- NbMo3S4Se4 (P-6m2, hexagonal): r²SCAN+D3(BJ) electronic DOS in a window of about ±0.4 eV centered on the Fermi energy 0.208 states/eV per atom
- MoPt2Si3 (Pmc21), Sn substituting for Si (next to 1 Mo, 5 Pt and 2 Si), 1 in 12: rev-vdW-DF2 electronic DOS in a window of about ±0.4 eV centered on the Fermi energy 0.218 states/eV per atom